Calculated properties

Within DFT (PBEsol), CuCoBa4O6 (C2/m) is found to have a conventional cell volume (Z = 2) of 404.1 Å³.

Within r2SCAN+D3(BJ), Bi2SeSTe (Cm) is found to have a unit cell volume of 298.2 Å³ and a number of atoms in the cell of 10.

Ga5AgTa2 (P4/mmm) was studied in SevenNet-0 (machine-learned potential), where its volume of the unit cell equals 132.4 Å³, its number of formula units Z equals 1 and its volume per atom equals 16.55 Å³.

ordered PtNiSi0.5Ge1.5 (Pm) was studied in r2SCAN meta-GGA, where its unit cell volume equals 116.5 Å³ and its number of atoms in the cell equals 8.

Within r2SCAN+U, Ba2DyWO6 (C2/m) is found to have a unit cell volume (Z = 2) of 298.8 Å³ and a volume per atom of 14.94 Å³.

AgAu3S2 (R-3m) was studied in r2SCAN+rVV10, where its cell volume (hexagonal axes) equals 408.1 Å³, its number of atoms in the cell equals 18 and its volume per atom equals 22.67 Å³.

SnPt5CsTe2 (Cmmm) was studied in r2SCAN meta-GGA, where its unit cell volume (18 atoms) equals 430.4 Å³.

Within DFT (PBEsol), Cu2Mg2Ba3As4 (P-3m1) is found to have a unit cell volume (11 atoms) of 275.9 Å³.

Ga2Ag2Te3Se (C2) was studied in r2SCAN+rVV10, where its volume of the conventional unit cell equals 458.4 Å³, its number of formula units Z equals 2 and its volume per atom equals 28.65 Å³.

Within DFT (PBEsol), In3Al4As6Sb (Imm2) is found to have a cell volume of 725.3 Å³ and a number of formula units Z of 2.

V2Mn2O7 (P-31m) was studied in r2SCAN+U, where its cell volume equals 164.6 Å³ and its number of atoms in the cell equals 11.

Within r2SCAN meta-GGA, InNi2IrC (P4/mmm) is found to have a unit-cell volume of 61.90 Å³, a number of formula units Z of 1 and a volume per atom of 12.38 Å³.

VSi2O6 (C2/c) was studied in r2SCAN+U, where its unit-cell volume (36 atoms) equals 409.0 Å³ and its volume per atom equals 11.36 Å³.

beryllonite (BeNaPO4) was studied in revPBE+D3, where its unit cell volume equals 899.6 Å³ and its number of formula units Z equals 12.

Within GFN1-xTB (tight binding), PbSi6C7 (R3m) is found to have a volume of the conventional unit cell (hexagonal axes, Z = 3) of 505.2 Å³.

open-framework Si (Si24) was studied in MACE-MPA-0 (machine-learned potential), where its unit cell volume equals 521.2 Å³ and its number of atoms in the cell equals 24.